Calculated properties

At the DFT (r2SCAN) level, the point defect Cl_Te (site 2 of 2) in ScTe (space group P63/mmc, #194) (1 in 16) shows a substitution energy of 0.53 eV.
According to DFT-PBEsol, the point defect In_Si in Al4IrCaSi2 (space group P4/mmm, #123) (1 in 8) has a substitution energy of 0.72 eV.